First-principles data

formula  experiment  theory  lowest Γ-point phonon frequency excluding acoustic modes (imaginary reported as negative) [cm^-1]  directionally averaged linear coefficient of thermal expansion (CTE) at 300 K [×10⁻⁶ K⁻¹]  Grüneisen parameter at 300 K  heat capacity at 300 K under constant pressure [J/(mol K)]  entropy S at T = 298.15 K [J/(mol K)]
chalcopyrite zinc silicon arsenide (ZnSiAs2)  standard entropy 129 J/(mol K) (298 K, integrated from measured Cp, low-temperature calorimetry)  PBEsol  73.11  5.469  0.706  90.24  121.48